Calculated properties

Ca3Ni2Sn3 (space group C2/m)
functional: DFT-r2SCAN
states at Fermi level with spin-orbit coupling: 0.56 per eV per atom

MgAg₅Ga₂ (space group I4/mmm)
functional: DFT-r2SCAN
width of hyperbolic range: 0.00 eV
mean interband ε2 from 800 to 2500 nm: 34

Ba₇CoV₆O₂₁Cl₄ (space group Cmcm)
functional: r2SCAN+U
electron density of states mass: 7.9 m_e
effective density of conduction states at 300 K: 5.6e+20 per cm³
distance to the next conduction band of its spin: 0.00 eV
distance to the conduction bottom of the other spin: 0.05 eV
hole mass: 20 m_e
hole density of states mass: 7.3 m_e

Pmn21 AgCd2GaS4(100) on Pn-3m SiC2N4(100)
functional: r2SCAN+rVV10
work of separation: 1.29 J/m²
shortest distance across: 1.90 Å
interface dipole: -1.46 eV

BiInS₂ (space group P2₁/m)
functional: r2SCAN+rVV10 shifted to the HSE06 gap
calculated onset above band gap: 0.08 eV
onset of direct absorption at 10 per μm: 1.67 eV
direct absorption at 589 nm: 21 per μm
efficiency of an ideal solar cell 0.5 μm thick by direct absorption: 25.3 %

BiSiF₇ (space group P2₁), CB electrons
functional: HSE06 + spin-orbit coupling
remark: The electrons are so heavy that they may hop rather than move in bands, which the calculation assumes
Seebeck coefficient at 900 K (doping 1e+18 per cm³): -800 μV/K
Seebeck coefficient at 900 K (doping 1e+19 per cm³): -602 μV/K
Seebeck coefficient at 900 K (doping 1e+20 per cm³): -403 μV/K
Seebeck coefficient at 900 K (doping 1e+21 per cm³): -203 μV/K

ZrIrAs (space group Imm2)
functional: DFT-r2SCAN
permittivity at 633 nm (ε1): 8.6
permittivity at 633 nm (ε2): 17

Cd3Be5S4Se4 (space group P3m1), at 8 GPa
functional: r2SCAN+D4
hole mass (harmonic mean over directions): 0.429 m_e

KBa₂Os₃O₁₂ (space group R3̄m)
functional: DFT-HSE06
calculated gap of one spin: 1.63 eV

FeNiSi₂ (space group Cm)
functional: r2SCAN + spin-orbit coupling
orbital moments (spins along b, Ni): 0.003 μB

Rb₂KTlI₄ (space group P2/m)
functional: r2SCAN+rVV10
energy above hull: 9 meV/atom
cohesive energy: 2.79 eV/atom
density: 4.20 g/cm³
formation energy with spin-orbit coupling: -1.418 eV/atom

V₃Sn (space group Pm3̄n)
functional: DFT-r2SCAN
nearest neighbours (V–V): 2.51 Å
nearest neighbours (V–Sn): 2.81 Å

beta-plumbic oxide (space group P4₂/mnm), CB electrons
functional: r2SCAN + spin-orbit coupling
remark: The undoped crystal's own electrons and holes change the coefficient by 10 μV/K or more up to 10²⁰ per cm³ at 300 K, up to 10²⁰ at 600 K and up to 10²⁰ at 900 K, and the second set's often at heavier doping and lower temperature too. Those values hang on the overlap, and on giving electrons and holes the same relaxation time. r2SCAN can close a real gap. HSE06 gives these bands a gap of 0.07 eV
Seebeck coefficient at 300 K (doping 1e+18 per cm³): -26 μV/K
Seebeck coefficient at 300 K (doping 1e+19 per cm³): -30 μV/K
Seebeck coefficient at 300 K (doping 1e+20 per cm³): -48 μV/K

SrCu₃ (space group Pmmn)
functional: DFT-r2SCAN
colour CIELAB (L*): 83
colour CIELAB (a*): 1
colour CIELAB (b*): 11
colour CIELAB (C*): 11

Pm(SeO3)Cl (space group Pnma)
functional: DFT-HSE06
remark: 4f levels left out
calculated band gap: 6.02 eV

CuAlF4 (space group P21/c)
functional: DFT-r2SCAN
bulk modulus: 27 GPa

HfZrTiPd4As4 (space group Pm)
functional: DFT-r2SCAN
mean Bader basin volume (Hf): 13.8 Å³
mean Bader basin volume (Zr): 13.7 Å³
mean Bader basin volume (Ti): 11.0 Å³
mean Bader basin volume (Pd): 18.1 Å³
mean Bader basin volume (As): 20.9 Å³

Bi₂InGaO₆ (space group P2₁/c)
functional: r2SCAN shifted to the HSE06 gap + spin-orbit coupling
refractive index at 589 nm (along b): 2.54
refractive index at 589 nm (at 4° from c): 2.58
refractive index at 589 nm (nearly perpendicular to the bc plane): 2.60

Ca₂NiTiO₆ (space group R3̄)
functional: r2SCAN+U
mean phonon frequency (Ca): 198 cm-1
mean phonon frequency (Ni): 363 cm-1
mean phonon frequency (Ti): 297 cm-1
mean phonon frequency (O): 419 cm-1

Cd₃TeSe₂ (space group Fdd2), at 300 K
functional: r2SCAN+rVV10
cubic forces at classical thermal displacements percent of harmonic: 24
four phonon percent of heat carrying phonons scattering: 26
tunnelling percent of conductivity: 10

CaBi₄O₉ (space group P2/c), at 300 K
functional: DFT-r2SCAN
lattice thermal conductivity (a): 1.5 W/(m K)
lattice thermal conductivity (b): 1.4 W/(m K)
lattice thermal conductivity (c): 1.8 W/(m K)

HfMnGa₂ (space group Pnma)
functional: DFT-r2SCAN
net spin moment (with spin-orbit coupling): 1.04 μB per formula unit

Y₄C₂SSe (space group P6̄m2)
functional: PET-OMAD-S (machine-learned potential)
elastic constant C44: 75.44 GPa
Poisson's ratio (Hill average): 0.219
longitudinal speed of sound in a polycrystal: 6.122 km/s
transverse speed of sound in a polycrystal: 3.672 km/s
elastic Debye temperature: 452.5 K

MgV4O10 (space group P-1), (001) surface, ending in half a plane of Mg over O, from the bulk band edges
functional: r2SCAN+U
surface electron affinity: 4.82 eV